Computed values

Within r2SCAN, HfCoIrAl (F-43m, #216) is found to have an elastic constant (C11) of 291 GPa, an elastic constant (C12) of 152 GPa and an elastic constant (C44) of 115 GPa.
Mg2GeO4 (Imma) (at 600 K) was studied in r2SCAN, where its frequency below which heat is carried in 100 nm grains (50%) equals 112 cm-1 and its frequency below which heat is carried in 100 nm grains (90%) equals 334 cm-1.
KFeCrS3 (P21/m) was studied in r2SCAN, where its field gradient Vzz (Cr) equals 0.91 ×10²¹ V/m², its field gradient's asymmetry (Cr) equals 0.84, its quadrupole coupling size (Cr) equals 3.29 MHz and its highest NQR line (Cr) equals 1.83 MHz.
Within r2SCAN, alpha-Ga4GeO8 is found to have a bulk over shear modulus of 2.13, a longitudinal sound speed of 7.12 km/s, a transverse sound speed of 3.82 km/s, a mean sound speed of 4.27 km/s, a Debye temperature of 574 K and a minimum lattice thermal conductivity of 1.7 W/(m K).
Within PBEsol, Cu2C2N2SeS (P3m1, #156) (1:1 superlattice) is found to have a hole mass (harmonic mean over directions) of 0.578 m_e.
Within r2SCAN+rVV10, orthorhombic GeS2 (Fdd2, #43) is found to have a gap slope with pressure of -5.9 meV/GPa, a theoretical gap slope with log volume of 0.12 eV, a theoretical least direct gap slope with log volume of 0.23 eV and a hydrostatic bulk modulus of 20.3 GPa. In the lab, GeS2 (amorphous) shows a bulk modulus of 13.5 GPa.
Within r2SCAN, ScIrAs (P-62m, #189) is found to have a states at the Fermi level of 0.53 per eV per atom.
Ce8CoGa3 (P63mc, #186) was studied in r2SCAN, where its log moment slope with log volume equals 2.03 and its hydrostatic bulk modulus equals 36.6 GPa.
Within r2SCAN, Ba2WO5 (Pnma) is found to have an electron Frohlich coupling of 5.97 and a mean longitudinal polar phonon of 49 meV.
Ccce AuSn4(010) on Fm-3m NaI(100) was studied in r2SCAN+rVV10, where its shortest distance across equals 3.05 Å and its interface dipole equals 0.43 eV.
HgIn2I8 (C2/m) was studied in r2SCAN+rVV10, where its mean Bader basin volume (Hg) equals 23.3 Å³, its mean Bader basin volume (In) equals 21.5 Å³ and its mean Bader basin volume (I) equals 48.9 Å³.
Within r2SCAN, LiPaIr (P4/nmm) is found to have a resistivity times mean free path along worst axis of 218 ×10⁻¹⁶ Ω m².
Within PBEsol, Zr3Pt6Fe2Co (C2/m, #12) is found to have a bulk modulus of 224 GPa.
TiV2Ru (F-43m) was studied in HSE06, where its density of states within about 0.2 eV of the Fermi level equals 0.936 states/eV per atom and its mean Fermi velocity equals 4.522 10⁵ m/s.
Within r2SCAN with HSE06 band edges, Sc vacancy in YSc3O6 (Ia-3) is found to have a unpaired electrons (charge +2) of 1, a unpaired electrons (charge 0) of 1, a unpaired electrons (charge -1) of 0.00, a unpaired electrons (charge -2) of 1 and a unpaired electrons (charge -3) of 0.00.
MgCoCr4O8 (I-4m2, #119) was studied in r2SCAN+U (remark: without LO-TO splitting), where its highest zone-center phonon frequency equals 684 cm⁻¹.